[r2SCAN+SOC] alpha-boron (R-3m): undoped conductivity over relaxation time (a, 900 K) = 0.0010 ×10¹⁸ per Ω m s, undoped conductivity over relaxation time (c, 900 K) = 0.00015 ×10¹⁸ per Ω m s
[r2SCAN+SOC] Cs2U2O7 (C2/m) (remark: The undoped crystal's own electrons and holes change the coefficient by 10 μV/K or more up to 10¹⁸ per cm³ at 900 K, and the second set's often at heavier doping and lower temperature too. Those values hang on the gap, and on giving electrons and holes the same relaxation time. r2SCAN usually makes a gap too narrow. HSE06 gives these bands a gap of 2.96 eV): undoped conductivity over relaxation time (best conducting, 900 K) = 0.0023 ×10¹⁸ per Ω m s, undoped conductivity over relaxation time (second, 900 K) = 0.0020 ×10¹⁸ per Ω m s, undoped conductivity over relaxation time (third, 900 K) = 0.00017 ×10¹⁸ per Ω m s
[r2SCAN+SOC] orthorhombic PtBa2O3 (Immm) (remark: The undoped crystal's own electrons and holes change the coefficient by 10 μV/K or more up to 10¹⁸ per cm³ at 300 K, up to 10²⁰ at 600 K and up to 10²⁰ at 900 K, and the second set's often at heavier doping and lower temperature too. Those values, of which some even have their sign reversed, hang on the gap, and on giving electrons and holes the same relaxation time. r2SCAN usually makes a gap too narrow. HSE06 gives these bands a gap of 1.71 eV): undoped conductivity over relaxation time (c, 300 K) = 0.00028 ×10¹⁸ per Ω m s, undoped conductivity over relaxation time (c, 600 K) = 0.021 ×10¹⁸ per Ω m s, undoped conductivity over relaxation time (c, 900 K) = 0.091 ×10¹⁸ per Ω m s
[r2SCAN+SOC] cubic AlBeB (F-43m) (remark: The undoped crystal's own electrons and holes change the coefficient by 10 μV/K or more up to 10²⁰ per cm³ at 300 K, up to 10²⁰ at 600 K and up to 10²⁰ at 900 K, and the second set's often at heavier doping and lower temperature too. Those values hang on the gap, and on giving electrons and holes the same relaxation time. r2SCAN can close a real gap. HSE06 gives these bands a gap of 0.24 eV): undoped conductivity over relaxation time (300 K) = 3.4 ×10¹⁸ per Ω m s, undoped conductivity over relaxation time (600 K) = 9.1 ×10¹⁸ per Ω m s, undoped conductivity over relaxation time (900 K) = 16 ×10¹⁸ per Ω m s
[HSE06+SOC] tetragonal ordered Mg0.2Hg0.4Cd0.4Te (I-4m2): undoped conductivity over relaxation time (600 K) = 0.0016 ×10¹⁸ per Ω m s, undoped conductivity over relaxation time (900 K) = 0.035 ×10¹⁸ per Ω m s
[r2SCAN+SOC] triclinic GaInZnTeSe3 (P1): undoped conductivity over relaxation time (best conducting, 900 K) = 0.00066 ×10¹⁸ per Ω m s, undoped conductivity over relaxation time (second, 900 K) = 0.00051 ×10¹⁸ per Ω m s, undoped conductivity over relaxation time (third, 900 K) = 0.00037 ×10¹⁸ per Ω m s
[HSE06+SOC] rhombohedral Ga4CdSb4Se (R3m): undoped conductivity over relaxation time (a, 300 K) = 6.8e-06 ×10¹⁸ per Ω m s, undoped conductivity over relaxation time (a, 600 K) = 0.0060 ×10¹⁸ per Ω m s, undoped conductivity over relaxation time (a, 900 K) = 0.078 ×10¹⁸ per Ω m s, undoped conductivity over relaxation time (c, 300 K) = 4.5e-06 ×10¹⁸ per Ω m s, undoped conductivity over relaxation time (c, 600 K) = 0.0039 ×10¹⁸ per Ω m s, undoped conductivity over relaxation time (c, 900 K) = 0.043 ×10¹⁸ per Ω m s
[r2SCAN+SOC] rhombohedral Sn2Ru3Ta2 (R3m) (remark: The undoped crystal's own electrons and holes change the coefficient by 10 μV/K or more up to 10¹⁹ per cm³ at 600 K and up to 10¹⁹ at 900 K, and the second set's often at heavier doping and lower temperature too. Those values hang on the gap, and on giving electrons and holes the same relaxation time. HSE06 gives these bands a gap of 0.84 eV): undoped conductivity over relaxation time (a, 300 K) = 0.00027 ×10¹⁸ per Ω m s, undoped conductivity over relaxation time (a, 600 K) = 0.078 ×10¹⁸ per Ω m s, undoped conductivity over relaxation time (a, 900 K) = 0.67 ×10¹⁸ per Ω m s, undoped conductivity over relaxation time (c, 300 K) = 0.00039 ×10¹⁸ per Ω m s, undoped conductivity over relaxation time (c, 600 K) = 0.093 ×10¹⁸ per Ω m s, undoped conductivity over relaxation time (c, 900 K) = 0.71 ×10¹⁸ per Ω m s
[HSE06+SOC] Ca3SnH2 (Cmcm): undoped conductivity over relaxation time (300 K) = 7.9e-05 ×10¹⁸ per Ω m s, undoped conductivity over relaxation time (600 K) = 0.032 ×10¹⁸ per Ω m s, undoped conductivity over relaxation time (900 K) = 0.32 ×10¹⁸ per Ω m s
[r2SCAN+SOC] cooperite (platinum monosulfide) (remark: The undoped crystal's own electrons and holes change the coefficient by 10 μV/K or more up to 10¹⁸ per cm³ at 600 K and up to 10¹⁹ at 900 K, and the second set's often at heavier doping and lower temperature too. Those values, of which some even have their sign reversed, hang on the gap, and on giving electrons and holes the same relaxation time. r2SCAN usually makes a gap too narrow. HSE06 gives these bands a gap of 1.48 eV): undoped conductivity over relaxation time (600 K) = 0.0090 ×10¹⁸ per Ω m s, undoped conductivity over relaxation time (900 K) = 0.19 ×10¹⁸ per Ω m s
[r2SCAN+SOC] orthorhombic RhYGe2 (Immm) (remark: The undoped crystal's own electrons and holes change the coefficient by 10 μV/K or more up to 10²¹ per cm³ at 300 K, up to 10²¹ at 600 K and up to 10²¹ at 900 K, and the second set's often at heavier doping and lower temperature too. Those values, of which some even have their sign reversed, hang on the overlap, and on giving electrons and holes the same relaxation time): undoped conductivity over relaxation time (c, 300 K) = 89 ×10¹⁸ per Ω m s, undoped conductivity over relaxation time (c, 600 K) = 93 ×10¹⁸ per Ω m s, undoped conductivity over relaxation time (c, 900 K) = 97 ×10¹⁸ per Ω m s
[r2SCAN+SOC] orthorhombic BiBa2SbS5 (Cmc2_1) (remark: The undoped crystal's own electrons and holes change the coefficient by 10 μV/K or more up to 10²⁰ per cm³ at 300 K, up to 10²⁰ at 600 K and up to 10²⁰ at 900 K, and the second set's often at heavier doping and lower temperature too. Those values hang on the gap, and on giving electrons and holes the same relaxation time. r2SCAN can close a real gap. HSE06 gives these bands a gap of 0.22 eV): undoped conductivity over relaxation time (300 K) = 1.5 ×10¹⁸ per Ω m s, undoped conductivity over relaxation time (600 K) = 3.6 ×10¹⁸ per Ω m s, undoped conductivity over relaxation time (900 K) = 6.1 ×10¹⁸ per Ω m s
[r2SCAN+SOC] tetragonal RhLi4H5 (I4/mmm) (remark: The undoped crystal's own electrons and holes change the coefficient by 10 μV/K or more up to 10²¹ per cm³ at 300 K, up to 10²¹ at 600 K and up to 10²¹ at 900 K, and the second set's often at heavier doping and lower temperature too. Those values, of which some even have their sign reversed, hang on the overlap, and on giving electrons and holes the same relaxation time. r2SCAN can close a real gap): undoped conductivity over relaxation time (300 K) = 370 ×10¹⁸ per Ω m s, undoped conductivity over relaxation time (600 K) = 370 ×10¹⁸ per Ω m s, undoped conductivity over relaxation time (900 K) = 370 ×10¹⁸ per Ω m s
[r2SCAN+SOC] CuInZrSe3 (Cmcm) (remark: The undoped crystal's own electrons and holes change the coefficient by 10 μV/K or more up to 10¹⁹ per cm³ at 600 K and up to 10²⁰ at 900 K, and the second set's often at heavier doping and lower temperature too. Those values hang on the gap, and on giving electrons and holes the same relaxation time. r2SCAN usually makes a gap too narrow. HSE06 gives these bands a gap of 0.78 eV): undoped conductivity over relaxation time (c, 300 K) = 0.00041 ×10¹⁸ per Ω m s, undoped conductivity over relaxation time (c, 600 K) = 0.090 ×10¹⁸ per Ω m s, undoped conductivity over relaxation time (c, 900 K) = 0.65 ×10¹⁸ per Ω m s
[r2SCAN+SOC] monoclinic ordered CuTe0.5Se1.5 (Cc) (remark: The undoped crystal's own electrons and holes change the coefficient by 10 μV/K or more up to 10¹⁹ per cm³ at 600 K and up to 10²⁰ at 900 K, and the second set's often at heavier doping and lower temperature too. Those values hang on the gap, and on giving electrons and holes the same relaxation time. r2SCAN usually makes a gap too narrow. HSE06 gives these bands a gap of 0.97 eV): undoped conductivity over relaxation time (third, 300 K) = 0.00026 ×10¹⁸ per Ω m s, undoped conductivity over relaxation time (third, 600 K) = 0.052 ×10¹⁸ per Ω m s, undoped conductivity over relaxation time (third, 900 K) = 0.42 ×10¹⁸ per Ω m s
[HSE06+SOC] KTlO (C2/m): undoped conductivity over relaxation time (900 K) = 0.00011 ×10¹⁸ per Ω m s
[r2SCAN+SOC] Heusler SnTiRu2 (Fm-3m) (remark: The undoped crystal's own electrons and holes change the coefficient by 10 μV/K or more up to 10¹⁹ per cm³ at 300 K, up to 10¹⁹ at 600 K and up to 10²⁰ at 900 K, and the second set's often at heavier doping and lower temperature too. Those values hang on the gap, and on giving electrons and holes the same relaxation time. HSE06 gives these bands a gap of 0.66 eV): undoped conductivity over relaxation time (300 K) = 0.50 ×10¹⁸ per Ω m s, undoped conductivity over relaxation time (600 K) = 4.6 ×10¹⁸ per Ω m s, undoped conductivity over relaxation time (900 K) = 12 ×10¹⁸ per Ω m s
[r2SCAN+SOC] monoclinic hafnium disulphide (HfS2) (P2_1/m): undoped conductivity over relaxation time (900 K) = 0.00095 ×10¹⁸ per Ω m s
[HSE06+SOC] trigonal Al2CaGe2 (P-3m1): undoped conductivity over relaxation time (300 K) = 8.7 ×10¹⁸ per Ω m s, undoped conductivity over relaxation time (600 K) = 13 ×10¹⁸ per Ω m s, undoped conductivity over relaxation time (900 K) = 20 ×10¹⁸ per Ω m s
[r2SCAN+SOC] monoclinic BiAsSe3 (P2_1/m) (remark: The undoped crystal's own electrons and holes change the coefficient by 10 μV/K or more up to 10¹⁹ per cm³ at 600 K and up to 10²⁰ at 900 K, and the second set's often at heavier doping and lower temperature too. Those values hang on the gap, and on giving electrons and holes the same relaxation time. r2SCAN usually makes a gap too narrow. HSE06 gives these bands a gap of 0.67 eV): undoped conductivity over relaxation time (300 K) = 0.00043 ×10¹⁸ per Ω m s, undoped conductivity over relaxation time (600 K) = 0.083 ×10¹⁸ per Ω m s, undoped conductivity over relaxation time (900 K) = 0.62 ×10¹⁸ per Ω m s
[r2SCAN+SOC] Cd5TeS4 (I-4m2) (remark: The undoped crystal's own electrons and holes change the coefficient by 10 μV/K or more up to 10¹⁸ per cm³ at 900 K, and the second set's often at heavier doping and lower temperature too. Those values hang on the gap, and on giving electrons and holes the same relaxation time. r2SCAN usually makes a gap too narrow. HSE06 gives these bands a gap of 1.21 eV): undoped conductivity over relaxation time (a, 600 K) = 0.0020 ×10¹⁸ per Ω m s, undoped conductivity over relaxation time (a, 900 K) = 0.052 ×10¹⁸ per Ω m s, undoped conductivity over relaxation time (c, 600 K) = 0.0016 ×10¹⁸ per Ω m s, undoped conductivity over relaxation time (c, 900 K) = 0.040 ×10¹⁸ per Ω m s
[r2SCAN+SOC] β-NaFeO2-type magnesium tin nitride: undoped conductivity over relaxation time (900 K) = 0.00041 ×10¹⁸ per Ω m s
[r2SCAN+SOC] monoclinic SnHgAg2Te2S2 (C2) (remark: The undoped crystal's own electrons and holes change the coefficient by 10 μV/K or more up to 10¹⁸ per cm³ at 300 K, up to 10¹⁹ at 600 K and up to 10²⁰ at 900 K, and the second set's often at heavier doping and lower temperature too. Those values, of which some even have their sign reversed, hang on the gap, and on giving electrons and holes the same relaxation time. r2SCAN usually makes a gap too narrow. HSE06 gives these bands a gap of 0.58 eV): undoped conductivity over relaxation time (best conducting, 300 K) = 0.048 ×10¹⁸ per Ω m s, undoped conductivity over relaxation time (best conducting, 600 K) = 0.63 ×10¹⁸ per Ω m s, undoped conductivity over relaxation time (best conducting, 900 K) = 1.9 ×10¹⁸ per Ω m s, undoped conductivity over relaxation time (second, 300 K) = 0.033 ×10¹⁸ per Ω m s, undoped conductivity over relaxation time (second, 600 K) = 0.50 ×10¹⁸ per Ω m s, undoped conductivity over relaxation time (second, 900 K) = 1.5 ×10¹⁸ per Ω m s
[r2SCAN+SOC] rhombohedral CrMnK3O8 (R3m) (remark: The undoped crystal's own electrons and holes change the coefficient by 10 μV/K or more up to 10¹⁹ per cm³ at 900 K, and the second set's often at heavier doping and lower temperature too. Those values hang on the gap, and on giving electrons and holes the same relaxation time. r2SCAN usually makes a gap too narrow. HSE06 gives these bands a gap of 2.05 eV): undoped conductivity over relaxation time (600 K) = 0.00041 ×10¹⁸ per Ω m s, undoped conductivity over relaxation time (900 K) = 0.014 ×10¹⁸ per Ω m s